1. AlMnAc₃S₇ [P6₃, #173]: r²SCAN abs(m_spin) on Mn (SOC) 4.30 Bohr magnetons